With PBEsol+DMFT, we obtain for Co5 Nb1 in P-62m, no. 189 (lattice parameters set to MnCo5 values) a coefficient of the T-linear term in the electronic heat capacity of 36.726 mJ/(mol K²).
Calculations on V2S3 in R-3c with PBEsol+DMFT yield a coefficient of the T-linear term in the electronic heat capacity of 8.195 mJ/(mol K²).
Calculations on Br4 Os1 Y4 in C2/c, no. 15 with r²SCAN+rVV10 yield a C_V,m at 50 K of 90.9 J/(mol K), a C_V,m at 100 K of 169.2 J/(mol K), a C_V,m at 200 K of 207.9 J/(mol K), a C_V,m at 298 K of 216.9 J/(mol K), a C_V,m at 600 K of 222.3 J/(mol K) and a C_V,m at 1000 K of 224.1 J/(mol K).
Calculations on RhAu in I41/amd with PBEsol+DMFT yield a coefficient of the T-linear term in the electronic heat capacity of 14.246 mJ/(mol K²).